- ordered Cs0.4Li0.6I(31-1) slab [C2/m], top layer Li, then Cs: r2SCAN+rVV10 tensile surface stress τ averaged over in-plane directions 0.0 N/m
- Tb2RuB6 [Pbam], (041) surface, ending in B over 2 B: DFT (r2SCAN) tensile surface stress τ averaged over in-plane directions 2.8 N/m
- SrPdIn2(010) slab [Cmcm], top layer Sr, then 2 In: DFT (r2SCAN) tensile surface stress τ averaged over in-plane directions 0.4 N/m
- Dy2O3 [P-3m1], (0001) surface, ending in O over Dy: DFT (r2SCAN) (remark: 4f levels left out) tensile surface stress τ averaged over in-plane directions 4.5 N/m
- LaY3As4(201) slab [Cmmm], top layer LaY3As4, then LaY3As4: r2SCAN+rVV10 tensile surface stress τ averaged over in-plane directions 1.3 N/m
- B2 CoGa(111) slab [Pm-3m], top layer a half-occupied layer of Co, then Ga: DFT (r2SCAN) tensile surface stress τ averaged over in-plane directions 3.0 N/m
- CoNi7Si8(010) slab [P-1], top layer Ni, then Si, Si, Ni, Ni, Si and Ni: DFT (r2SCAN) tensile surface stress τ averaged over in-plane directions 2.2 N/m
- Zr2NiAl3(01-12) slab [R-3m], top layer a half-occupied layer of Al, then Zr: DFT (r2SCAN) tensile surface stress τ averaged over in-plane directions 2.4 N/m